Calculated properties

| Formula | Space group | Functional | Remark | Result |
|---|---|---|---|---|
| Al2PSb | Pmn21, no. 31 | vdW-DF2 | - | cell volume 211.4 Å³; number of atoms in the cell 8 |
| Ba2CuB2O6 | R-3m | SOGGA | - | cell volume V (hexagonal axes, Z = 3) 396.3 Å³ |
| Cu2IBr | P-4m2 | PET-OMAD-S (machine-learned potential) | - | volume of the unit cell 96.30 Å³; number of formula units Z 1 |
| mercury neptunium oxide Hg2NpO4 | P21/c, no. 14 | r²SCAN+rVV10 | - | volume of the unit cell (14 atoms) 237.6 Å³ |
| rock-salt TlI | - | DFT (PBE) | - | unit-cell volume 359.7 Å³; number of formula units Z 4; volume per atom 44.97 Å³ |
| IrS2 | P-3m1 | PBE+D3(BJ) | - | volume of the unit cell (Z = 1) 50.28 Å³ |
| rutile GeO2 | - | DFT (PBEsol) | - | unit cell volume 56.62 Å³; number of formula units Z 2; volume per atom 9.436 Å³ |
| tantalum oxide Ta2O5 | C2/m, no. 12 | hybrid DFT (HSE06) | doubtful: two programs disagree under PBEsol | cell volume 252.6 Å³; number of formula units Z 2 |
| Tl2Te3 | Cc | HSE06+D3 | - | unit cell volume (20 atoms) 653.0 Å³; volume per atom 32.65 Å³ |
| cubic Laves phase Ni2Zr | - | MACE-MPA-0 (machine-learned potential) | - | unit cell volume (Z = 8) 335.7 Å³ |
| Rb2PtI6 | Fm-3m | PET-MAD-S 1.6 (machine-learned potential) | - | unit cell volume 1457 Å³; number of formula units Z 4 |
| W2CoCu | P4/mmm | DFT (r2SCAN) | - | unit cell volume (4 atoms) 53.42 Å³ |
| Zn4Cd2STeSe4 | Cm, no. 8 | Stillinger-Weber (force field) | - | unit-cell volume (Z = 2) 597.5 Å³ |
| intermetallic SrMgAu2In2 | P-3m1, no. 164 | HSEsol+SOC | - | cell volume V (Z = 1) 140.9 Å³ |
| hafnium titanium tin oxide HfTi3Sn6O20 | Cmmm, no. 65 | DFT (r2SCAN) | - | conventional cell volume 699.0 Å³; number of formula units Z 2 |
| 1T-PtS2 | - | GFN1-xTB (tight binding) | doubtful: it relaxed to a cell whose proportions differ from the given one's by over 8% | unit cell volume 48.31 Å³; number of formula units Z 1 |
| intermetallic RhAl3 | P4/mmm, no. 123 | DFT (PBE) | - | unit cell volume 61.25 Å³; number of formula units Z 1; volume per atom 15.31 Å³ |
| Ga2Co6Se7S2 | F222, no. 22 | DFT (r2SCAN) | - | cell volume V (68 atoms) 1458 Å³; volume per atom 21.44 Å³ |
| intermetallic CeCu2Sn2 | I4/mmm, no. 139 | PET-OMat-S (machine-learned potential) | - | volume of the unit cell 216.4 Å³; number of formula units Z 2 |
| cesium erbium zinc telluride CsErZnTe3 | Cmcm, no. 63 | rev-vdW-DF2 | - | volume of the conventional unit cell (Z = 4) 841.9 Å³ |
| Rh5Sc2B2Sb | P4/mbm, no. 127 | DFT (r2SCAN) | - | unit cell volume (Z = 2) 277.2 Å³; volume per atom 13.86 Å³ |
| intermetallic Fe2Co2In | R-3m, no. 166 | PET-OMat-S (machine-learned potential) | - | unit cell volume (hexagonal axes) 196.9 Å³; number of atoms in the cell 15 |
| MgMn3STe3 | C2 | DFT (r2SCAN) | - | unit cell volume (16 atoms) 464.3 Å³ |
| Sn2Ge5Si | P3m1, no. 156 | GFN1-xTB (tight binding) | - | volume of the unit cell 207.8 Å³; number of atoms in the cell 8 |
| iron telluride Fe3Te4 | R-3, no. 148 | DFT (r2SCAN) | - | volume of the conventional unit cell (hexagonal axes) 980.7 Å³; number of atoms in the cell 42; volume per atom 23.35 Å³ |
| intermetallic Zr4Mo5Fe3 | C2/m, no. 12 | EAM (force field) | - | volume of the unit cell (24 atoms) 394.7 Å³ |
| tantalum niobium oxide Ta3NbO10 | Cm, no. 8 | MACE-MPA-0 (machine-learned potential) | - | unit cell volume 399.5 Å³; number of atoms in the cell 28 |
| Y3CuS6 | P-1 | MACE-MPA-0 (machine-learned potential) | - | cell volume (Z = 1) 225.4 Å³ |
| AgHgTeF | Pmma | DFT (r2SCAN) | - | unit cell volume (8 atoms) 193.7 Å³ |
| Ag2PoS3 | Cc, no. 9 | DFT (r2SCAN) | - | unit cell volume 550.8 Å³; number of formula units Z 4; volume per atom 22.95 Å³ |
| intermetallic Ti4In5Al | P4/m, no. 83 | DFT (r2SCAN) | - | unit cell volume 191.6 Å³; number of atoms in the cell 10 |
| TaNb2W2Si10 | Fmmm | DFT (r2SCAN) | - | unit cell volume (Z = 4) 845.9 Å³ |